Simulation summary

We ran r2SCAN on monoclinic Hf2Zr3Rh2 in C2/m and found that its hull distance is 70 meV/atom, its cohesive energy (E_coh) is 6.28 eV per atom, its density of states at the Fermi energy is 1.18 per eV per atom, its Sommerfeld parameter γ from the bare DOS at EF is 19.39 mJ/(mol K²), its ρ is 9.71 g cm⁻³ and its formation energy with SOC is -0.474 eV per atom. We ran r2SCAN on orthorhombic Sr2Ag5Ga5 in Pmmm and found that its hull distance is 51 meV/atom, its cohesive energy (E_coh) is 2.96 eV per atom, its density of states at the Fermi energy is 0.35 per eV per atom, its Sommerfeld parameter γ from the bare DOS at EF is 9.8 mJ/(mol K²) and its ρ is 7.25 g cm⁻³. When tetragonal ZrCuGaGe in P4/nmm is calculated with r2SCAN, the hull distance is 70 meV/atom, the cohesive energy (E_coh) is 4.53 eV per atom, the density of states at the Fermi energy is 0.49 per eV per atom, the Sommerfeld parameter γ from the bare DOS at EF is 4.60 mJ/(mol K²) and the ρ is 7.46 g cm⁻³. We ran r2SCAN on monoclinic La4Pt2Au5 in P2/m and found that its hull distance is 28 meV/atom, its cohesive energy (E_coh) is 4.99 eV per atom, its density of states at the Fermi energy is 0.64 per eV per atom, its Sommerfeld parameter γ from the bare DOS at EF is 16.6 mJ/(mol K²), its ρ is 11.8 g cm⁻³ and its formation energy with SOC is -0.961 eV per atom. We ran r2SCAN on hexagonal Y3Mg3IrCuAl in P-6 and found that its hull distance is 15 meV/atom, its cohesive energy (E_coh) is 4.00 eV per atom, its density of states at the Fermi energy is 0.80 per eV per atom, its Sommerfeld parameter γ from the bare DOS at EF is 17.01 mJ/(mol K²), its ρ is 5.21 g cm⁻³ and its formation energy with SOC is -0.432 eV per atom. When AgPt2O6 in P-31m is calculated with r2SCAN, the hull distance is 107 meV/atom, the cohesive energy (E_coh) is 3.84 eV per atom, the density of states at the Fermi energy is 0.59 per eV per atom, the Sommerfeld parameter γ from the bare DOS at EF is 12.60 mJ/(mol K²), the ρ is 9.31 g cm⁻³ and the formation energy with SOC is -0.391 eV per atom. When orthorhombic LaInAl in Pnma is calculated with r2SCAN, the hull distance is 38 meV/atom, the cohesive energy (E_coh) is 3.88 eV per atom, the density of states at the Fermi energy is 0.46 per eV per atom, the Sommerfeld parameter γ from the bare DOS at EF is 3.24 mJ/(mol K²) and the ρ is 5.94 g cm⁻³. When rhombohedral Ti5N3H2 in R-3m is calculated with r2SCAN, the hull distance is 59 meV/atom, the cohesive energy (E_coh) is 5.62 eV per atom, the density of states at the Fermi energy is 0.47 per eV per atom, the Sommerfeld parameter γ from the bare DOS at EF is 11.2 mJ/(mol K²) and the ρ is 5.02 g cm⁻³. When Ba2IrSi in P-3m1 is calculated with r2SCAN, the hull distance is 60 meV/atom, the cohesive energy (E_coh) is 4.54 eV per atom, the density of states at the Fermi energy is 0.43 per eV per atom, the Sommerfeld parameter γ from the bare DOS at EF is 4.00 mJ/(mol K²), the ρ is 6.65 g cm⁻³ and the formation energy with SOC is -0.566 eV per atom. We ran r2SCAN+rVV10 on rhombohedral CsYbS2 in R-3m and found that its hull distance is 0.0 meV/atom, its cohesive energy (E_coh) is 4.23 eV per atom, its density of states at the Fermi energy is 0.41 per eV per atom, its Sommerfeld parameter γ from the bare DOS at EF is 3.88 mJ/(mol K²), its ρ is 5.50 g cm⁻³ and its formation energy with SOC is -1.958 eV per atom. We ran r2SCAN+rVV10 on tetragonal YTe2 in P4/nmm and found that its hull distance is 40 meV/atom, its cohesive energy (E_coh) is 4.49 eV per atom, its density of states at the Fermi energy is 0.16 per eV per atom, its Sommerfeld parameter γ from the bare DOS at EF is 1.14 mJ/(mol K²), its ρ is 6.59 g cm⁻³ and its formation energy with SOC is -1.368 eV per atom. We ran r2SCAN on orthorhombic SrCa2Zn2 in Cmmm and found that its hull distance is 11 meV/atom, its cohesive energy (E_coh) is 1.97 eV per atom, its density of states at the Fermi energy is 0.78 per eV per atom, its Sommerfeld parameter γ from the bare DOS at EF is 9.20 mJ/(mol K²) and its ρ is 3.12 g cm⁻³. We ran r2SCAN on Tb9Sb5O5 in P4/n (remark: 4f levels left out) and found that its hull distance is 0.0 meV/atom, its density of states at the Fermi energy is 0.23 per eV per atom, its Sommerfeld parameter γ from the bare DOS at EF is 10.3 mJ/(mol K²), its ρ is 8.11 g cm⁻³ and its formation energy with SOC is -2.458 eV per atom. When trigonal YPdPt2Ga2 in P-3m1 is calculated with r2SCAN, the hull distance is 0.0 meV/atom, the cohesive energy (E_coh) is 5.22 eV per atom, the density of states at the Fermi energy is 0.37 per eV per atom, the Sommerfeld parameter γ from the bare DOS at EF is 5.28 mJ/(mol K²), the ρ is 11.52 g cm⁻³ and the formation energy with SOC is -0.987 eV per atom. We ran r2SCAN on tetragonal Ta5W4Pt in P4/mmm and found that its hull distance is 59 meV/atom, its cohesive energy (E_coh) is 7.93 eV per atom, its density of states at the Fermi energy is 0.57 per eV per atom, its Sommerfeld parameter γ from the bare DOS at EF is 13.5 mJ/(mol K²), its ρ is 18.11 g cm⁻³ and its formation energy with SOC is -0.196 eV per atom. When monoclinic MgZr2TaN4 in P2/m is calculated with r2SCAN, the hull distance is 93 meV/atom, the cohesive energy (E_coh) is 6.61 eV per atom, the density of states at the Fermi energy is 0.26 per eV per atom, the Sommerfeld parameter γ from the bare DOS at EF is 4.88 mJ/(mol K²), the ρ is 8.24 g cm⁻³ and the formation energy with SOC is -1.581 eV per atom. We ran r2SCAN on Ti2Mo4In3C3 in C2/c and found that its hull distance is 73 meV/atom, its cohesive energy (E_coh) is 5.49 eV per atom, its density of states at the Fermi energy is 0.47 per eV per atom, its Sommerfeld parameter γ from the bare DOS at EF is 13.4 mJ/(mol K²) and its ρ is 8.11 g cm⁻³. When Mn2IrN in P-6m2 is calculated with r2SCAN, the hull distance is 137 meV/atom, the cohesive energy (E_coh) is 4.98 eV per atom, the density of states at the Fermi energy is 0.48 per eV per atom, the Sommerfeld parameter γ from the bare DOS at EF is 4.52 mJ/(mol K²), the ρ is 11.58 g cm⁻³ and the formation energy with SOC is -0.391 eV per atom. When monoclinic Sc5S7 in C2/m is calculated with r2SCAN, the hull distance is 51 meV/atom, the cohesive energy (E_coh) is 5.56 eV per atom, the density of states at the Fermi energy is 0.17 per eV per atom, the Sommerfeld parameter γ from the bare DOS at EF is 4.8 mJ/(mol K²) and the ρ is 3.22 g cm⁻³. When orthorhombic Mn4Co3Ru in Pmmm is calculated with r2SCAN, the hull distance is 88 meV/atom, the cohesive energy (E_coh) is 4.27 eV per atom, the density of states at the Fermi energy is 0.76 per eV per atom, the Sommerfeld parameter γ from the bare DOS at EF is 14.32 mJ/(mol K²) and the ρ is 8.60 g cm⁻³. We ran r2SCAN on monoclinic CaNiCu in Cm and found that its hull distance is 53 meV/atom, its cohesive energy (E_coh) is 3.61 eV per atom, its density of states at the Fermi energy is 0.51 per eV per atom, its Sommerfeld parameter γ from the bare DOS at EF is 3.60 mJ/(mol K²) and its ρ is 4.93 g cm⁻³. When monoclinic V4Cr2Si3C3 in C2/c is calculated with r2SCAN, the hull distance is 80 meV/atom, the cohesive energy (E_coh) is 5.63 eV per atom, the density of states at the Fermi energy is 0.54 per eV per atom, the Sommerfeld parameter γ from the bare DOS at EF is 15.4 mJ/(mol K²) and the ρ is 5.40 g cm⁻³. We ran r2SCAN+rVV10 on tetragonal La4As3Se in I4/mmm and found that its hull distance is 1 meV/atom, its cohesive energy (E_coh) is 5.59 eV per atom, its density of states at the Fermi energy is 0.25 per eV per atom, its Sommerfeld parameter γ from the bare DOS at EF is 4.80 mJ/(mol K²) and its ρ is 6.14 g cm⁻³. We ran r2SCAN on orthorhombic TaWIr2 in Pmmm and found that its hull distance is 73 meV/atom, its cohesive energy (E_coh) is 8.01 eV per atom, its density of states at the Fermi energy is 0.60 per eV per atom, its Sommerfeld parameter γ from the bare DOS at EF is 5.68 mJ/(mol K²), its ρ is 20.28 g cm⁻³ and its formation energy with SOC is -0.466 eV per atom. We ran r2SCAN on orthorhombic Sc2InSe4 in Cmcm and found that its hull distance is 111 meV/atom, its cohesive energy (E_coh) is 4.43 eV per atom, its density of states at the Fermi energy is 0.29 per eV per atom, its Sommerfeld parameter γ from the bare DOS at EF is 4.76 mJ/(mol K²) and its ρ is 5.19 g cm⁻³. When orthorhombic Mg4AgGa3 in Pmma is calculated with r2SCAN, the hull distance is 47 meV/atom, the cohesive energy (E_coh) is 2.41 eV per atom, the density of states at the Fermi energy is 0.29 per eV per atom, the Sommerfeld parameter γ from the bare DOS at EF is 5.52 mJ/(mol K²) and the ρ is 4.67 g cm⁻³. We ran r2SCAN on tetragonal MoFe2Ni in P4/mmm and found that its hull distance is 257 meV/atom, its cohesive energy (E_coh) is 4.71 eV per atom, its density of states at the Fermi energy is 0.62 per eV per atom, its Sommerfeld parameter γ from the bare DOS at EF is 5.80 mJ/(mol K²) and its ρ is 9.25 g cm⁻³. When hexagonal Zr5ZnIn3 in P63/mcm is calculated with r2SCAN, the hull distance is 0.0 meV/atom, the cohesive energy (E_coh) is 4.52 eV per atom, the density of states at the Fermi energy is 0.72 per eV per atom, the Sommerfeld parameter γ from the bare DOS at EF is 15.30 mJ/(mol K²) and the ρ is 7.38 g cm⁻³. We ran r2SCAN+U on monoclinic Ca2BiNiO6 in P21/m and found that its hull distance is 82 meV/atom, its density of states at the Fermi energy is 0.12 per eV per atom, its Sommerfeld parameter γ from the bare DOS at EF is 2.8 mJ/(mol K²), its ρ is 6.03 g cm⁻³ and its formation energy with SOC is -1.883 eV per atom. When Ti4C2S in Cmcm is calculated with r2SCAN, the hull distance is 47 meV/atom, the cohesive energy (E_coh) is 6.38 eV per atom, the density of states at the Fermi energy is 0.55 per eV per atom, the Sommerfeld parameter γ from the bare DOS at EF is 9.03 mJ/(mol K²) and the ρ is 4.77 g cm⁻³. When monoclinic Pd4AuS in C2/c is calculated with r2SCAN, the hull distance is 81 meV/atom, the cohesive energy (E_coh) is 3.93 eV per atom, the density of states at the Fermi energy is 0.52 per eV per atom, the Sommerfeld parameter γ from the bare DOS at EF is 7.38 mJ/(mol K²), the ρ is 11.34 g cm⁻³ and the formation energy with SOC is -0.135 eV per atom. When rhombohedral CaMnIn4Se8 in R3m is calculated with r2SCAN+rVV10, the hull distance is 71 meV/atom, the cohesive energy (E_coh) is 3.59 eV per atom, the density of states at the Fermi energy is 0.04 per eV per atom, the Sommerfeld parameter γ from the bare DOS at EF is 1.4 mJ/(mol K²) and the ρ is 5.25 g cm⁻³.